Calculations on B substituting for Si at the TiSi(111)/Si(001) interface (impurity sheet density 1.12×10¹⁴ cm⁻²) with r2SCAN (remark: an idealized interface; this method failed its lab check) yield a ΔφBn, doped minus clean interface of 0.04 eV. Calculations on H as an interstitial at the interface of TiC(111) on 4H-SiC(000-1) (3.05×10¹⁴ per cm²) with r2SCAN (remark: a lone dopant may differ; an idealized interface; this method failed its lab check on Si and Ge) yield a ΔφBn, doped minus clean interface of 0.07 eV.